DFT results

According to r²SCAN, BaMg10Au2 (Fmmm) has a plasma energy of 4.40 eV, a Fermi velocity v$_{F}$ (rms) of 5.96 ×10⁵ m/s, a ρ$_{0λ}$ product of 16.7 ×10⁻¹⁶ Ω m², a lowest Drude plasma frequency of 3.66 eV, a plasma frequency along the direction where it is highest of 4.86 eV and a ρ$_{0λ}$ along the best axis of 14.6 ×10⁻¹⁶ Ω m².
At the r²SCAN level, MgIr$_{2}$Ga (P4/mmm) shows a plasma energy of 6.76 eV, a Fermi velocity v$_{F}$ (rms) of 10.5 ×10⁵ m/s, a ρ$_{0λ}$ product of 11.5 ×10⁻¹⁶ Ω m², a lowest Drude plasma frequency of 6.33 eV, a plasma frequency along the direction where it is highest of 6.96 eV and a ρ$_{0λ}$ along the best axis of 10.8 ×10⁻¹⁶ Ω m².
At the r²SCAN level, Ba$_{3}$Sr$_{2}$In$_{3}$ (Immm) shows a plasma energy of 2.47 eV, a Fermi velocity v$_{F}$ (rms) of 3.77 ×10⁵ m/s, a ρ$_{0λ}$ product of 33.2 ×10⁻¹⁶ Ω m², a lowest Drude plasma frequency of 0.99 eV, a plasma frequency along the direction where it is highest of 3.60 eV and a ρ$_{0λ}$ along the best axis of 17.3 ×10⁻¹⁶ Ω m².
At the r²SCAN level, HfFeGa5 (P4/mmm) shows a plasma energy of 3.72 eV, a Fermi velocity v$_{F}$ (rms) of 4.85 ×10⁵ m/s, a ρ$_{0λ}$ product of 18.6 ×10⁻¹⁶ Ω m², a lowest Drude plasma frequency of 3.16 eV, a plasma frequency along the direction where it is highest of 3.98 eV and a ρ$_{0λ}$ along the best axis of 16.5 ×10⁻¹⁶ Ω m².
At the r²SCAN level, Rh$_{2}$PdIn$_{3}$ (P4/mmm) shows a plasma energy of 4.94 eV, a Fermi velocity v$_{F}$ (rms) of 6.00 ×10⁵ m/s, a ρ$_{0λ}$ product of 14.0 ×10⁻¹⁶ Ω m², a lowest Drude plasma frequency of 4.46 eV, a plasma frequency along the direction where it is highest of 5.79 eV and a ρ$_{0λ}$ along the best axis of 11.4 ×10⁻¹⁶ Ω m².
At the r²SCAN level, SrCo$_{3}$Si$_{2}$ (P6/mmm) shows a plasma energy of 4.05 eV, a Fermi velocity v$_{F}$ (rms) of 4.31 ×10⁵ m/s, a ρ$_{0λ}$ product of 13.9 ×10⁻¹⁶ Ω m², a lowest Drude plasma frequency of 2.30 eV, a plasma frequency along the direction where it is highest of 6.22 eV and a ρ$_{0λ}$ along the best axis of 6.42 ×10⁻¹⁶ Ω m².
At the r²SCAN level, Ti$_{2}$Ta$_{6}$V (C2/m) shows a plasma energy of 3.40 eV, a Fermi velocity v$_{F}$ (rms) of 2.37 ×10⁵ m/s, a ρ$_{0λ}$ product of 11.3 ×10⁻¹⁶ Ω m², a lowest Drude plasma frequency of 3.11 eV, a plasma frequency along the direction where it is highest of 3.78 eV and a ρ$_{0λ}$ along the best axis of 9.84 ×10⁻¹⁶ Ω m².
According to r²SCAN+rVV10, RbPtNpS3 (Cmcm) has a plasma energy of 1.45 eV, a Fermi velocity v$_{F}$ (rms) of 2.74 ×10⁵ m/s, a ρ$_{0λ}$ product of 68.3 ×10⁻¹⁶ Ω m², a lowest Drude plasma frequency of 0.04 eV, a plasma frequency along the direction where it is highest of 2.37 eV and a ρ$_{0λ}$ along the best axis of 25.9 ×10⁻¹⁶ Ω m².
At the r²SCAN level, ThRu$_{3}$Si$_{2}$ (P6/mmm) shows a plasma energy of 4.70 eV, a Fermi velocity v$_{F}$ (rms) of 5.19 ×10⁵ m/s, a ρ$_{0λ}$ product of 12.9 ×10⁻¹⁶ Ω m², a lowest Drude plasma frequency of 2.59 eV, a plasma frequency along the direction where it is highest of 7.26 eV and a ρ$_{0λ}$ along the best axis of 6.01 ×10⁻¹⁶ Ω m².
According to r²SCAN, La$_{2}$Rh$_{2}$Ga (Immm) has a plasma energy of 3.69 eV, a Fermi velocity v$_{F}$ (rms) of 4.07 ×10⁵ m/s, a ρ$_{0λ}$ product of 16.4 ×10⁻¹⁶ Ω m², a lowest Drude plasma frequency of 2.92 eV, a plasma frequency along the direction where it is highest of 4.59 eV and a ρ$_{0λ}$ along the best axis of 11.8 ×10⁻¹⁶ Ω m².
At the r²SCAN level, YRh2Ge (P63/mmc) shows a plasma energy of 3.02 eV, a Fermi velocity v$_{F}$ (rms) of 4.53 ×10⁵ m/s, a ρ$_{0λ}$ product of 27.2 ×10⁻¹⁶ Ω m², a lowest Drude plasma frequency of 1.59 eV, a plasma frequency along the direction where it is highest of 4.71 eV and a ρ$_{0λ}$ along the best axis of 12.3 ×10⁻¹⁶ Ω m².
According to r²SCAN, Ir2ZnSn (I4/mmm) has a plasma energy of 6.66 eV, a Fermi velocity v$_{F}$ (rms) of 10.1 ×10⁵ m/s, a ρ$_{0λ}$ product of 11.4 ×10⁻¹⁶ Ω m², a lowest Drude plasma frequency of 5.86 eV, a plasma frequency along the direction where it is highest of 8.02 eV and a ρ$_{0λ}$ along the best axis of 7.45 ×10⁻¹⁶ Ω m².
According to r²SCAN, Sr$_{2}$ZnAl (P2$_{1}$/m) has a plasma energy of 3.09 eV, a Fermi velocity v$_{F}$ (rms) of 4.73 ×10⁵ m/s, a ρ$_{0λ}$ product of 25.6 ×10⁻¹⁶ Ω m², a lowest Drude plasma frequency of 1.98 eV, a plasma frequency along the direction where it is highest of 4.18 eV and a ρ$_{0λ}$ along the best axis of 14.3 ×10⁻¹⁶ Ω m².
According to r²SCAN, YCuZn (Pnma) has a plasma energy of 3.69 eV, a Fermi velocity v$_{F}$ (rms) of 4.04 ×10⁵ m/s, a ρ$_{0λ}$ product of 15.9 ×10⁻¹⁶ Ω m², a lowest Drude plasma frequency of 3.11 eV, a plasma frequency along the direction where it is highest of 4.29 eV and a ρ$_{0λ}$ along the best axis of 12.2 ×10⁻¹⁶ Ω m².
At the r²SCAN level, YbNiCu$_{4}$ (F$\bar{4}$3m) shows a plasma energy of 3.70 eV, a Fermi velocity v$_{F}$ (rms) of 3.58 ×10⁵ m/s and a ρ$_{0λ}$ product of 13.5 ×10⁻¹⁶ Ω m².
At the r²SCAN level, La$_{4}$CoRh (C2/m) shows a plasma energy of 3.32 eV, a ρ$_{0λ}$ product of 17.7 ×10⁻¹⁶ Ω m², a lowest Drude plasma frequency of 2.80 eV, a plasma frequency along the direction where it is highest of 3.64 eV, a ρ$_{0λ}$ along the best axis of 15.0 ×10⁻¹⁶ Ω m² and a ρλ along the worst axis of 24.4 ×10⁻¹⁶ Ω m².
According to r²SCAN, CaCu$_{4}$ZnGa$_{2}$ (R$\bar{3}$m) has a plasma energy of 6.48 eV, a Fermi velocity v$_{F}$ (rms) of 8.53 ×10⁵ m/s, a ρ$_{0λ}$ product of 10.6 ×10⁻¹⁶ Ω m², a lowest Drude plasma frequency of 4.46 eV, a plasma frequency along the direction where it is highest of 7.29 eV and a ρ$_{0λ}$ along the best axis of 8.92 ×10⁻¹⁶ Ω m².
At the r²SCAN level, AgGaAl$_{2}$ (C2/c) shows a plasma energy of 8.52 eV, a Fermi velocity v$_{F}$ (rms) of 11.9 ×10⁵ m/s, a ρ$_{0λ}$ product of 8.46 ×10⁻¹⁶ Ω m², a lowest Drude plasma frequency of 8.18 eV, a plasma frequency along the direction where it is highest of 8.98 eV and a ρ$_{0λ}$ along the best axis of 7.75 ×10⁻¹⁶ Ω m².
At the r²SCAN level, La$_{2}$Pt$_{4}$ZnSb$_{3}$ (P$\bar{4}$m2) shows a plasma energy of 3.96 eV, a Fermi velocity v$_{F}$ (rms) of 5.62 ×10⁵ m/s, a ρ$_{0λ}$ product of 18.6 ×10⁻¹⁶ Ω m², a lowest Drude plasma frequency of 3.29 eV, a plasma frequency along the direction where it is highest of 4.25 eV and a ρ$_{0λ}$ along the best axis of 15.7 ×10⁻¹⁶ Ω m².
According to r²SCAN, Y$_{3}$Ni$_{3}$Cu (Cmcm) has a plasma energy of 2.87 eV, a Fermi velocity v$_{F}$ (rms) of 2.99 ×10⁵ m/s, a ρ$_{0λ}$ product of 19.6 ×10⁻¹⁶ Ω m², a lowest Drude plasma frequency of 1.77 eV, a plasma frequency along the direction where it is highest of 4.07 eV and a ρ$_{0λ}$ along the best axis of 10.5 ×10⁻¹⁶ Ω m².
At the r²SCAN level, Ta$_{2}$Pt$_{9}$In (P4/mmm) shows a plasma energy of 2.28 eV, a Fermi velocity v$_{F}$ (rms) of 2.37 ×10⁵ m/s, a ρ$_{0λ}$ product of 24.5 ×10⁻¹⁶ Ω m², a lowest Drude plasma frequency of 1.62 eV, a plasma frequency along the direction where it is highest of 2.54 eV and a ρ$_{0λ}$ along the best axis of 19.6 ×10⁻¹⁶ Ω m².
According to r²SCAN, La$_{2}$MgZn$_{3}$Ga$_{4}$ (P$\bar{4}$m2) has a plasma energy of 4.28 eV, a Fermi velocity v$_{F}$ (rms) of 6.92 ×10⁵ m/s, a ρ$_{0λ}$ product of 19.5 ×10⁻¹⁶ Ω m², a lowest Drude plasma frequency of 3.73 eV, a plasma frequency along the direction where it is highest of 4.53 eV and a ρ$_{0λ}$ along the best axis of 17.8 ×10⁻¹⁶ Ω m².
According to r²SCAN, Mn$_{3}$Co (I4/mmm) has a plasma energy of 2.95 eV, a Fermi velocity v$_{F}$ (rms) of 3.20 ×10⁵ m/s, a ρ$_{0λ}$ product of 19.2 ×10⁻¹⁶ Ω m², a lowest Drude plasma frequency of 2.05 eV, a plasma frequency along the direction where it is highest of 3.31 eV and a ρ$_{0λ}$ along the best axis of 15.5 ×10⁻¹⁶ Ω m².
At the r²SCAN level, Mg$_{5}$Pd$_{3}$ (I4/mcm) shows a plasma energy of 5.75 eV, a Fermi velocity v$_{F}$ (rms) of 8.03 ×10⁵ m/s, a ρ$_{0λ}$ product of 12.7 ×10⁻¹⁶ Ω m², a lowest Drude plasma frequency of 5.56 eV, a plasma frequency along the direction where it is highest of 5.84 eV and a ρ$_{0λ}$ along the best axis of 12.4 ×10⁻¹⁶ Ω m².
At the r²SCAN level, Cu$_{6}$Zn$_{2}$Al (C2/m) shows a plasma energy of 8.19 eV, a Fermi velocity v$_{F}$ (rms) of 10.8 ×10⁵ m/s, a ρ$_{0λ}$ product of 8.19 ×10⁻¹⁶ Ω m², a lowest Drude plasma frequency of 7.60 eV, a plasma frequency along the direction where it is highest of 8.89 eV and a ρ$_{0λ}$ along the best axis of 7.12 ×10⁻¹⁶ Ω m².
According to r²SCAN, BaSr2PtO6 (P21/c) has a plasma energy of 1.04 eV, a Fermi velocity v$_{F}$ (rms) of 1.24 ×10⁵ m/s, a ρ$_{0λ}$ product of 60.6 ×10⁻¹⁶ Ω m², a lowest Drude plasma frequency of 0.95 eV, a plasma frequency along the direction where it is highest of 1.16 eV and a ρ$_{0λ}$ along the best axis of 50.9 ×10⁻¹⁶ Ω m².
At the r²SCAN level, ScAg$_{8}$In$_{2}$ (C2/m) shows a plasma energy of 4.37 eV, a Fermi velocity v$_{F}$ (rms) of 6.25 ×10⁵ m/s, a ρ$_{0λ}$ product of 17.4 ×10⁻¹⁶ Ω m², a lowest Drude plasma frequency of 3.75 eV, a plasma frequency along the direction where it is highest of 4.77 eV and a ρ$_{0λ}$ along the best axis of 15.2 ×10⁻¹⁶ Ω m².
According to r²SCAN, ZrNb$_{2}$Mn$_{9}$ (R$\bar{3}$m) has a plasma energy of 1.18 eV, a Fermi velocity v$_{F}$ (rms) of 1.16 ×10⁵ m/s, a ρ$_{0λ}$ product of 45.0 ×10⁻¹⁶ Ω m², a lowest Drude plasma frequency of 1.06 eV, a plasma frequency along the direction where it is highest of 1.23 eV and a ρ$_{0λ}$ along the best axis of 41.8 ×10⁻¹⁶ Ω m².
According to r²SCAN, La$_{2}$MgPt$_{3}$Ge$_{4}$ (P$\bar{4}$m2) has a plasma energy of 4.47 eV, a Fermi velocity v$_{F}$ (rms) of 6.24 ×10⁵ m/s, a ρ$_{0λ}$ product of 16.3 ×10⁻¹⁶ Ω m², a lowest Drude plasma frequency of 2.81 eV, a plasma frequency along the direction where it is highest of 5.10 eV and a ρ$_{0λ}$ along the best axis of 12.8 ×10⁻¹⁶ Ω m².
According to r²SCAN, La$_{2}$Rh$_{4}$PtSb$_{3}$ (P$\bar{4}$m2) has a plasma energy of 3.23 eV, a Fermi velocity v$_{F}$ (rms) of 3.89 ×10⁵ m/s, a ρ$_{0λ}$ product of 20.6 ×10⁻¹⁶ Ω m², a lowest Drude plasma frequency of 2.14 eV, a plasma frequency along the direction where it is highest of 3.66 eV and a ρ$_{0λ}$ along the best axis of 16.6 ×10⁻¹⁶ Ω m².
At the r²SCAN level, Ag3CrO6 (Cmc21) shows a plasma energy of 0.83 eV, a Fermi velocity v$_{F}$ (rms) of 1.39 ×10⁵ m/s, a ρ$_{0λ}$ product of 110 ×10⁻¹⁶ Ω m², a lowest Drude plasma frequency of 0.59 eV, a plasma frequency along the direction where it is highest of 1.02 eV and a ρ$_{0λ}$ along the best axis of 74.9 ×10⁻¹⁶ Ω m².
According to r²SCAN, Zr2Co12P7 (P-6) has a plasma energy of 0.88 eV, a Fermi velocity v$_{F}$ (rms) of 0.96 ×10⁵ m/s, a ρ$_{0λ}$ product of 73.4 ×10⁻¹⁶ Ω m², a lowest Drude plasma frequency of 0.79 eV, a plasma frequency along the direction where it is highest of 1.02 eV and a ρ$_{0λ}$ along the best axis of 47.0 ×10⁻¹⁶ Ω m².